Computed values

PtNiSi [F-43m], in the PtPdSi lattice | PBEsol+DMFT | Sommerfeld coefficient γ 5.517 mJ/(mol K²)
NiCuTe [F-43m] | PBEsol+DMFT | Sommerfeld coefficient γ 4.413 mJ/(mol K²)
CuC2N2S2 [C2/m] | PBEsol+DMFT | Sommerfeld coefficient γ 20.160 mJ/(mol K²)
Ir3Co [Imm2] | PBEsol+DMFT | Sommerfeld coefficient γ 24.800 mJ/(mol K²)
Hf8Ni4AsP3 [Cm] | PBEsol+DMFT | Sommerfeld coefficient γ 26.40 mJ/(mol K²)
TiMnCo6 [P4/mmm], biaxially strained by +0.5% in the (001) plane | PBEsol+DMFT | Sommerfeld coefficient γ 42.576 mJ/(mol K²)
ScV2 [I4/mmm] | PBEsol+DMFT | Sommerfeld coefficient γ 9.159 mJ/(mol K²)
Y3Rh2Zn3 [P-62m] | PBEsol+DMFT | Sommerfeld coefficient γ 16.608 mJ/(mol K²)